According to r2SCAN meta-GGA, tetragonal AuAgCaSi2 (No. 119) has a shear elastic modulus of 44.8 GPa, an E-modulus of 116 GPa, a Poisson's ratio (μ) of 0.30, a mass per unit volume of 7.06 g/cm^3, a hydrostatic bulk modulus of 94.8 GPa and a universal anisotropy of 0.29. According to r2SCAN meta-GGA, L21 AlMnPd2 has a shear elastic modulus of 40.1 GPa, an E-modulus of 111 GPa, a Poisson's ratio (μ) of 0.38, a mass per unit volume of 8.41 g/cm^3, a hydrostatic bulk modulus of 155 GPa and a universal anisotropy of 5.9. According to r2SCAN+rVV10, tetragonal ZnBeSi2P4 (No. 82) has a shear elastic modulus of 67 GPa and an E-modulus of 164 GPa. At the r2SCAN+rVV10 level, C18H14MnN8O4 (P-1) shows a shear elastic modulus of 5.9 GPa, an E-modulus of 15.6 GPa, a Poisson's ratio (μ) of 0.33, a mass per unit volume of 1.48 g/cm^3, a hydrostatic bulk modulus of 10.5 GPa and a universal anisotropy of 7.1.